DFT results

RbGeBr<sub>3</sub> [#33] / r2SCAN+rVV10 / rms vibrational amplitude of Br in the a direction at 298 K: 0.203 Å / Br rms displacement from equilibrium along b, ⟨u_b²⟩^(1/2), at 298 K: 0.202 Å / u<sub>rms</sub> of Br along c at 298 K: 0.198 Å
MgCdGe2As4 [I-4] / r2SCAN+rVV10 / u<sub>rms</sub> of Mg along c at 298 K: 0.128 Å / root-mean-square displacement of magnesium perpendicular to the c axis at 298 K: 0.117 Å / u<sub>rms</sub> of Cd along c at 298 K: 0.133 Å / root-mean-square displacement of cadmium perpendicular to the c axis at 298 K: 0.124 Å / u<sub>rms</sub> of Ge along c at 298 K: 0.094 Å / root-mean-square displacement of germanium perpendicular to the c axis at 298 K: 0.098 Å
Li2ZrF6 [P-31m] / r2SCAN / u<sub>rms</sub> of Li along c at 298 K: 0.127 Å / root-mean-square displacement of lithium perpendicular to the c axis at 298 K: 0.116 Å / u<sub>rms</sub> of Zr along c at 298 K: 0.069 Å / root-mean-square displacement of zirconium perpendicular to the c axis at 298 K: 0.080 Å / u<sub>rms</sub> of F along c at 298 K: 0.105 Å / root-mean-square displacement of fluorine perpendicular to the c axis at 298 K: 0.104 Å
LaY<sub>7</sub>O<sub>12</sub> [#15] / r2SCAN / rms vibrational amplitude of O in the a direction at 298 K: 0.077 Å / O rms displacement from equilibrium along b, ⟨u_b²⟩^(1/2), at 298 K: 0.077 Å / u<sub>rms</sub> of O along c at 298 K: 0.077 Å